Simulation summary

bcc palladium
functional: MEAM (force field)
unit cell volume: 28.20 Å³
number of atoms in the cell: 2
volume per atom: 14.10 Å³

CuNa4RbO2Se (P4/mmm)
functional: HSE06 hybrid DFT
unit cell volume (Z = 1): 198.2 Å³
volume per atom: 22.03 Å³

ScAsS (P4/nmm)
functional: r2SCAN meta-GGA
unit cell volume: 109.1 Å³
number of formula units Z: 2
volume per atom: 18.19 Å³

CdCa2PSb (Cmc21)
functional: PET-OMAD-S (machine-learned potential)
unit cell volume: 516.8 Å³
number of atoms in the cell: 20
volume per atom: 25.84 Å³

MoNbGeAs3 (Cm)
functional: r2SCAN meta-GGA
unit cell volume: 211.0 Å³
number of formula units Z: 2

CaSnZn2O4 (Pmm2)
functional: DFT (PBEsol)
unit cell volume: 126.9 Å³
number of atoms in the cell: 8

Cu3Mg5 (Cmmm)
functional: DFT (PBEsol)
unit cell volume: 264.7 Å³
number of formula units Z: 2

Al4SbP3 (P-43m)
functional: DFT (PBE)
unit cell volume: 184.3 Å³
number of formula units Z: 1
volume per atom: 23.04 Å³

NbFePb2O6 (P4/mmm)
functional: PET-OMat-S (machine-learned potential)
unit cell volume: 133.2 Å³
number of formula units Z: 1
volume per atom: 13.32 Å³

CuCaOS (Pmmm)
functional: MACE-MPA-0 (machine-learned potential)
unit cell volume (4 atoms): 66.87 Å³

B5Al3PSb7 (Pmm2)
functional: MACE-MPA-0 (machine-learned potential)
unit cell volume (Z = 1): 338.2 Å³

Ta2Mn2O7 (Fd-3m)
functional: PW91+U
remark: not the ground state
unit cell volume: 1114 Å³
number of formula units Z: 8